- A15 SnZr3 [Pm-3n, no. 223]: AM05 volume of the conventional unit cell (Z = 2) 172.6 Å³, volume per atom 21.57 Å³
- Sr3VN3 [Cmcm]: SevenNet-0+D3(BJ) (machine-learned potential) volume of the conventional unit cell 512.0 Å³, number of formula units Z 4
- LiB2C5N [Pnma, no. 62]: r²SCAN volume of the conventional unit cell 318.6 Å³, number of atoms in the cell 36, volume per atom 8.850 Å³
- intermetallic Pd3AuSn6 [R-3m, no. 166]: r2SCAN+rVV10 volume of the conventional unit cell (hexagonal axes) 656.5 Å³, number of atoms in the cell 30, volume per atom 21.88 Å³
- NbLuS2O2 [C2, no. 5]: SevenNet-l3i5+D3(BJ) (machine-learned potential) volume of the conventional unit cell (24 atoms) 393.0 Å³
- Sc2SiTe [R-3m]: PET-OMat-S (machine-learned potential) volume of the conventional unit cell (hexagonal axes, 12 atoms) 277.7 Å³, volume per atom 23.15 Å³
- MoTaNbC3 (molybdenum tantalum niobium carbide) [P4mm, no. 99]: HSE06 volume of the conventional unit cell 128.7 Å³, number of atoms in the cell 12, volume per atom 10.73 Å³
- AgBrCl [P21/m]: vdW-DF-C09 volume of the conventional unit cell (Z = 2) 147.5 Å³
- Ni3Sn2Sb2 [C2/m]: PET-OMat-S (machine-learned potential) volume of the conventional unit cell 258.1 Å³, number of formula units Z 2
- Rb4Ta3NbO12 [Im-3m]: HSE06 volume of the conventional unit cell 522.1 Å³, number of atoms in the cell 40
- PtCu5 [P2/m]: PET-OMat-S (machine-learned potential) volume of the conventional unit cell 75.13 Å³, number of formula units Z 1
- HfSi3O8 [Cmmm, no. 65]: PBE volume of the conventional unit cell (Z = 2) 220.6 Å³
- ScAuAg [P4/nmm]: r2SCAN+SOC volume of the conventional unit cell (Z = 2) 110.5 Å³
- MgBa2TeO6 [Fm-3m, no. 225]: HSE06 volume of the conventional unit cell (Z = 4) 535.6 Å³
- SbP3N4 [Cm]: PBEsol volume of the conventional unit cell 239.7 Å³, number of atoms in the cell 16
- YSc3AlN5 (yttrium scandium aluminum nitride) [Cm, no. 8]: PBEsol volume of the conventional unit cell 224.4 Å³, number of formula units Z 2, volume per atom 11.22 Å³
- BeBrCl [Cmc21, no. 36]: HSE06+D3 volume of the conventional unit cell 262.3 Å³, number of atoms in the cell 12
- intermetallic W5Sn [Cmmm, no. 65]: PET-MAD-S 1.6 (machine-learned potential) volume of the conventional unit cell (Z = 2) 198.0 Å³
- intermetallic La3Ag4Zn4 [Immm, no. 71]: r²SCAN volume of the conventional unit cell 487.1 Å³, number of atoms in the cell 22, volume per atom 22.14 Å³
- ThAsO4F [C2/m, no. 12]: r²SCAN volume of the conventional unit cell 451.9 Å³, number of formula units Z 4
- MgAl2H8 (magnesium aluminum hydride) [P2, no. 3]: r2SCAN+rVV10 volume of the conventional unit cell 99.33 Å³, number of atoms in the cell 11
- omega-Fe: HSE06 volume of the conventional unit cell 38.93 Å³, number of atoms in the cell 3
- half-Heusler CuMgSb: LDA volume of the conventional unit cell 225.1 Å³, number of atoms in the cell 12, volume per atom 18.76 Å³
- LaCu2F6 [C2/m]: PET-OMat-S (machine-learned potential) volume of the conventional unit cell 278.5 Å³, number of atoms in the cell 18